Formula	Space group	System	Method	Remark	Result
Li2NaI2Br	Cmc21, No. 36	-	r2SCAN + spin-orbit coupling	-	spin-splitting energy ΔE (VB) 0.00 meV; spin splitting of the conduction band 0.00 meV
AgY3GeS7	P63, No. 173	-	r²SCAN	-	E_above_hull 14 meV per atom; E_coh per atom 4.93 eV atom⁻¹; crystallographic density Dx 4.44 g/cm³
MnTiVSe4	Cm	at 300 K	r²SCAN	-	phononic part of the thermal conductivity 3.0 W/mK; monoisotopic lattice thermal conductivity 3.0 W/mK; κL at 100 nm grain size 2.2 W/mK; lattice thermal diffusivity (D_lat) 1.6 mm²/s; constant-volume heat capacity 1.92 MJ/(m³ K); heat-capacity-weighted anharmonic phonon linewidth as a percentage of frequency 1.7
IrFe4Cr	F-43m, No. 216	-	r²SCAN	-	magnetic moment at the Cr site -3.36 Bohr magnetons; magnetic moment at the Fe site 2.72 Bohr magnetons; magnetic moment at the Ir site 0.56 Bohr magnetons
C14H13Cl2NO4	P-1, No. 2	-	r2SCAN+rVV10	-	electron mass 3° off the a-axis 5.3 m_e; effective mass mn* for electrons 20° away from the c axis 8.1 m_e; electron effective mass at 19° from the normal to the ac plane 14 m_e
LaTiP2O8	C2, No. 5	T = 600 K	r2SCAN+U	-	cubic-to-harmonic force ratio in percent at classical thermal displacements 19; Γ_4ph as a percentage of Γ_total for heat-carrying phonons 19; coherence contribution to lattice thermal conductivity in percent 31
(010) RhTa5 surface	Cmmm, No. 65	20.3-Å-thick slab	r²SCAN	-	surface energy per unit area 2.98 J/m2
niobium arsenide (NbAs)	Cmcm, No. 63	-	r²SCAN	-	average Bader charge of Nb 1.03 e; average Bader charge of As -1.03 e
Bi2Cd2SrBaH2	P4mm, No. 99	1:1 superlattice	rev-vdW-DF2	doubtful: it includes the strain energy of another functional's geometry	E_f -0.52 eV atom⁻¹
NaPuP2O8	C2/m, No. 12	-	r²SCAN	-	electron effective mass along [010] 16 m_e
GaIrFeMn	F-43m, No. 216	-	r²SCAN	-	n(Ga 4s) per atom summed over filled states 1.2; gallium 4s band centre (filled states only, Fermi level at zero) -7.82 eV; n(Ga 4p) per atom summed over filled states 2.6; gallium 4p band centre (filled states only, Fermi level at zero) -4.21 eV
Al- or Ga-site Si at the Al0.25Ga0.75As-on-GaAs(001) interface	-	1.56×10¹⁴/cm²	r²SCAN	-	energy for Ga-site substitution in the GaAs interior with respect to the main interfacial site 0.00 eV; relative energy ΔE (substituting for Ga in GaAs atomic layer 7, main interface site = 0) 0.00 eV; site energy for Ga-site substitution in the third atomic plane of GaAs (referenced to the main interfacial site) 0.00 eV; impurity energy on the Ga sublattice in the first atomic plane of GaAs, referenced to the principal interfacial site 0.00 eV; E_rel (Ga site, Al0.25Ga0.75As atomic layer 2, main interface site = 0) 0.03 eV; E_rel (Al site, Al0.25Ga0.75As atomic layer 2, main interface site = 0) 0.00 eV